Simulation summary

* V₃Fe₃NaO₁₂ [P1]: r²SCAN+U shifted to the HSE06 gap real part of the refractive index at 589 nm with the electric field 29° off the a axis 2.18, principal refractive index at 589 nm (45° from b) 2.26, principal refractive index at 589 nm (47° from b) 2.34
* WCs₂Cl₂F₄ [C2/m]: r²SCAN+U+rVV10 energy above the convex hull 4 meV/atom, density 4.77 g/cm³
* InYCaBaTe₄ [P2/m], temperature: 300: Boltzmann equation in r²SCAN Tr(κL)/3 at 300 K from DFT (r2SCAN) and the Boltzmann transport equation 0.90 W m-1 K-1, minimum principal component of κph(300 K) from the BTE at the r²SCAN level 0.80 W m-1 K-1, max-to-min anisotropy ratio of the phonon thermal conductivity at 300 K from r²SCAN BTE calculations 1.24, mean phonon Γ/ω (r2SCAN, 300 K) 4.9 %, off-diagonal share of the lattice thermal conductivity at 300 K from r2SCAN Boltzmann transport 15.49 %
* AgSrBa [I4mm]: r²SCAN+rVV10 calculated bandgap energy 0.0 eV
* argyrodite Li₆O₅PBr, (110) facet: r²SCAN surface energy 0.7 J m⁻²
* Rb₂C₆O₄Br₂·2H₂O [P2₁/c], hole carriers: r²SCAN with spin–orbit coupling (remark: The undoped crystal's own electrons and holes change the coefficient by 10 μV/K or more up to 10¹⁸ per cm³ at 900 K, and the second set's often at heavier doping and lower temperature too. Those values hang on the gap, and on giving electrons and holes the same relaxation time. r2SCAN usually makes a gap too narrow. HSE06 gives these bands a gap of 2.29 eV) thermopower at 600 K for a doping level of 1e+18 cm⁻³ 766 μV K⁻¹, thermopower at 600 K for a doping level of 1e+19 cm⁻³ 568 μV K⁻¹, thermopower at 600 K for a doping level of 1e+20 cm⁻³ 369 μV K⁻¹, thermopower at 600 K for a doping level of 1e+21 cm⁻³ 162 μV K⁻¹
* Au₂ScLuO₆ [P2/m], (100) in-plane biaxial strain of +4.5%: HSE06 calculated bandgap energy 1.3 eV
* TaRb₂Cl₄F₂ [C2/m]: r²SCAN+rVV10 net magnetization 0.0 μB/atom
* TiGeO₄ [P2₁2₁2], with the lattice vectors of SnGeO₄: AM05 calculated bandgap energy 1.8 eV
* Nb6Mo5Cr [Immm]: r²SCAN EFG Vzz (Cr) 0.43 ×10²¹ V/m², asymmetry parameter of the electric field gradient at Cr 0.08, Cr NQCC (absolute value) 1.55 MHz, highest ν_NQR(Cr) 0.778 MHz
* AuGaSn3 [C2/c]: r²SCAN density of states at the Fermi level with spin-orbit coupling 0.40 per eV per atom
* MgNiCl4 [Imma]: r²SCAN+U ΔE to next VB (same spin) 0.00 eV